Ce₃SbAs₂ (No. 71); r²SCAN+rVV10 (remark: the magnetic order is undecided); total magnetic moment 0.00 μB per formula unit
Cu₆Sn₂SiS₉ (No. 5); r²SCAN+rVV10; total magnetic moment 0.00 μB per formula unit
Ti₃V₃Sb₂ (No. 155); DFT-PBE; total magnetic moment 0.00 μB per formula unit
Gd2BiO2 (I4/mmm); DFT (r2SCAN) (remark: other calculations of this phase find no net moment); total magnetic moment 13.99 μB per formula unit
K₃DyF₆ (No. 156); DFT (r2SCAN) (remark: 4f moments left out); total magnetic moment 0.00 μB per formula unit
MnTi₂Cl₆ (No. 164); r²SCAN+U+rVV10; total magnetic moment 0.00 μB per formula unit
ScZrBe4 (F-43m); DFT (r2SCAN); total magnetic moment 1.16 μB per formula unit
CoTeBr (No. 12); r²SCAN+rVV10; total magnetic moment 0.00 μB per formula unit
GdZrSb (No. 139); LDA (VWN) (remark: other calculations of this phase find no net moment); total magnetic moment 7.36 μB per formula unit
CsLa₈Zn₄Ge₃AsO₉ (No. 11); DFT (r2SCAN); total magnetic moment 0.00 μB per formula unit
Cs₃Li₂I₅ (No. 62); DFT (r2SCAN); total magnetic moment 0.00 μB per formula unit
hexagonal Mn3Ge (P63/mmc); PBE0; total magnetic moment 4.30 μB per formula unit